DFT results

r2SCAN with HSE06 band edges predicts that F incorporated on the O sublattice (F(O)) in Sr2Sb2O2Se3 [C2/m] (remark: By its imaginary polar vibration the perfect crystal would distort at 0 K, and these numbers are for the undistorted form) has a ZPL (h⁺ capture at q = 0) of 0.81 eV, a lattice reorganization energy λ (h⁺ capture, initial q = 0) of 0.78 eV, an average phonon energy ⟨ħω⟩ for hole trapping at a defect of charge 0 of 13 meV, a lower limit on the Huang–Rhys factor for hole capture by a center of charge 0 of 59.0 and a classical barrier for nonradiative hole capture in charge state 0 of 0.00 eV. r2SCAN, from the Fermi surface gives Na2Hf3S6 [C2/m] an average unscreened plasma frequency of 3.58 eV. r2SCAN meta-GGA gives Y2CuAuSn2 [Pm] a per-atom electron population of the occupied Y(4d) states of 2.2, an yttrium 4d band centre (filled states only, Fermi level at zero) of -2.59 eV, a per-atom electron population of the occupied Cu(3d) states of 9.7, a copper 3d band centre (filled states only, Fermi level at zero) of -3.58 eV, a per-atom electron population of the occupied Au(5d) states of 9.5 and a gold 5d band centre (filled states only, Fermi level at zero) of -5.46 eV. HISS predicts that SrCa4Mg [P4/mmm] has a near-Fermi-level density of states (DOS, window half-width ≈ 0.2 eV) of 0.782 states/eV per atom. HSE06 hybrid DFT gives TeS2 [R-3m] a calculated monolayer bandgap Eg of 1.06 eV. r2SCAN meta-GGA predicts that Cm(OH)3 [P63/m] has a heat of formation of -2.00 eV per atom. HSE12 gives Pb substituting for Ga (site 2 of 2) in Ga3Al4BN8 [Cm] (1 in 12) a calculated largest gap near EF of 2.398 eV, a calculated highest occupied to lowest unoccupied eigenvalue gap of 1.352 eV, a net μ_spin per cell of 1 μ_B and a largest on-site spin moment of 0.228 μ_B. r2SCAN meta-GGA gives V5Ru4Rh [P4/mmm] a bare plasma frequency ωpl of 4.78 eV, an RMS Fermi velocity of 3.53 ×10⁵ m/s, a ρ·λ of 8.70 ×10⁻¹⁶ Ω m², a lowest plasma frequency ωp of 4.15 eV, a largest principal plasma frequency of 5.07 eV and a ρ × λ (best axis) of 7.64 ×10⁻¹⁶ Ω m². r2SCAN meta-GGA predicts that La8PtIn2 [C2/m] has a calculated Eg of 0.00 eV. r2SCAN meta-GGA gives TiP4 [C2/c] a stiffness matrix element C46 of -0.9 GPa. r2SCAN meta-GGA gives interstitial Cu in amorphous InGaZnO4 (mean over sites, Fermi level at the valence band's top, against fcc Cu) (remark: the same calculation in HSE06 failed its lab check; a learned potential made the glass) a defect formation enthalpy in charge state +3 of -1.85 eV, a defect formation enthalpy in charge state +2 of -1.90 eV and a defect formation enthalpy in charge state +1 of -0.80 eV. RPBE gives the (010) surface of TaNiTe2 [Pmna] a ΔE_H (RPBE) of 0.72 eV, an E_ads of OH (RPBE) of 1.59 eV and a RPBE adsorption energy of H relative to that of OH of -0.87 eV. r2SCAN meta-GGA predicts that Hf4CrZn3 [P4/mmm] has a magnetisation μ0M of 0.11 T and a DOS spin polarization at EF of -29 %. r2SCAN+rVV10 gives NbOICl2 [C2] a ⟨q_Bader⟩(Nb) of 2.46 e, a ⟨q_Bader⟩(O) of -1.08 e, a ⟨q_Bader⟩(I) of -0.28 e and a ⟨q_Bader⟩(Cl) of -0.55 e. r2SCAN meta-GGA gives IrV3O9 [C2/c] a magnetization M of 0.00 Bohr magnetons per atom. HSE12s gives NbNi2Zn3 [P4/mmm] a near-Fermi-level density of states (DOS, window half-width ≈ 0.2 eV) of 0.347 states/eV per atom.